With r2SCAN, we obtain for Er3Ga5 in Pnma an average Bader charge of Er of 1.46 e and an average Bader charge of Ga of -0.88 e.
Calculations on a substitutionally disordered alloy of (NbxMo1−x)2O5 (x = 0.875) in C2/c with r2SCAN yield an enthalpy of formation of -2.78 eV/atom.
Calculations on GaNSc2Zr in P4/mmm with r2SCAN yield an enthalpy of formation of -1.19 eV/atom.
With r2SCAN, we obtain for Ga2Ge3La3 in Cmcm a plasma frequency of 2.87 eV, an rms band velocity at the Fermi level of 5.00 ×10⁵ m/s, a ρλ of 30.6 ×10⁻¹⁶ Ω m², a lowest Drude plasma frequency of 2.59 eV, a max. plasma freq. of 3.27 eV and a ρλ product along the best axis of 24.0 ×10⁻¹⁶ Ω m².
Calculations on holes in orthorhombic CaHfO3 in Pnma with r2SCAN + spin-orbit coupling yield a thermopower S with 1e+18 carriers/cm³ at 900 K of 833 μV K⁻¹, a thermopower S with 1e+19 carriers/cm³ at 900 K of 634 μV K⁻¹, a thermopower S with 1e+20 carriers/cm³ at 900 K of 437 μV K⁻¹ and a thermopower S with 1e+21 carriers/cm³ at 900 K of 248 μV K⁻¹.
Calculations on Ga2La2Si in C2/m with r2SCAN yield a resistivity–mean free path product along the worst axis of 29.4 ×10⁻¹⁶ Ω m².
Calculations on B7NSb6 in R3 with r2SCAN yield a wavenumber of the lowest-lying optical phonon at the Brillouin zone centre (negative if imaginary) of 129.7 1/cm, a ⟨ε∞⟩ of 11.82 and an orientationally averaged refractive index in the long-wavelength limit of 3.438.
With r2SCAN+rVV10, we obtain for Ba2CaPt4Sb3 in P-4m2 an imaginary part of the dielectric constant due to interband transitions at 3 eV of 9.7 and an imaginary part of the dielectric constant due to interband transitions at 5 eV of 6.5.